1. AgSi [Immm, No. 71]: MS-PBEl conventional cell volume (Z = 4) 139.3 Å³
2. Hg2CdTeS2 [Cc]: r2SCAN+rVV10 unit cell volume (24 atoms) 676.6 Å³, volume per atom 28.19 Å³
3. Cd3SSe2 [P3m1, No. 156]: SCAN unit cell volume 164.6 Å³, number of atoms in the cell 6
4. Mn2TiRuO6 [R3, No. 146]: DFT-r2SCAN cell volume V (hexagonal axes) 317.4 Å³, number of formula units Z 3
5. InGaSe2 [P63mc]: r2SCAN+rVV10 volume of the unit cell 215.7 Å³, number of formula units Z 2
6. FeV2Si2 [P4/mbm]: DFT-PBEsol cell volume (10 atoms) 122.8 Å³
7. MnHC2O3 [P21/c]: DFT-r2SCAN unit-cell volume (Z = 4) 291.8 Å³, volume per atom 10.42 Å³
8. Mn3Fe2Ge3 [P63/mcm, No. 193]: DFT-r2SCAN unit-cell volume (16 atoms) 218.7 Å³
9. face-centered cubic Au: DFT-r2SCAN unit cell volume (4 atoms) 70.11 Å³
10. Ti3VO8 [Cm, No. 8]: DFT-PBEsol unit cell volume (Z = 2) 280.8 Å³, volume per atom 11.70 Å³
11. Cs3NaBe2H8 [P-3m1, No. 164]: DFT-r2SCAN volume of the unit cell 239.5 Å³, number of formula units Z 1
12. Ba2TlPCl2 [P-6m2, No. 187]: rev-vdW-DF2 cell volume V 211.0 Å³, number of formula units Z 1
13. DyZr3N2 [Amm2, No. 38]: DFT-r2SCAN volume of the unit cell (12 atoms) 203.6 Å³
14. fcc Ac: DFT-PBEsol volume of the conventional unit cell (4 atoms) 169.3 Å³, volume per atom 42.32 Å³
15. ZrRh6Ga [P4/mmm, No. 123]: PET-OMat-S (machine-learned potential) conventional cell volume (Z = 1) 118.9 Å³, volume per atom 14.87 Å³
16. Ba2Si3Ge [P-1, No. 2]: SevenNet-0 (machine-learned potential) unit cell volume (12 atoms) 324.7 Å³, volume per atom 27.06 Å³